Calculated properties

1. orthorhombic CsRbCaH4 (Cmcm, #63): PBEsol volume of the unit cell 600.9 Å³, number of atoms in the cell 28
2. trigonal Al6P2As3Sb (P3m1, #156): r2SCAN unit-cell volume (12 atoms) 220.3 Å³
3. Ga3BP4 (Amm2): HSE06 volume of the conventional unit cell 288.4 Å³, number of formula units Z 2
4. CuWO4 (P-1): r2SCAN+U unit-cell volume (12 atoms) 171.1 Å³
5. w-InN: PBE cell volume (Z = 2) 64.27 Å³, volume per atom 16.07 Å³
6. monoclinic Mg2Zn2SnSiO8 (C2/m, #12): rigid-ion Morse (force field) volume of the unit cell (28 atoms) 300.7 Å³, volume per atom 10.74 Å³
7. monoclinic ZrCl4 (P2/c, #13): PBE0 cell volume V 351.0 Å³, number of atoms in the cell 10
8. orthorhombic Ga2SiN3 (Pmc21, #26): r2SCAN volume of the conventional unit cell (Z = 4) 276.0 Å³, volume per atom 11.50 Å³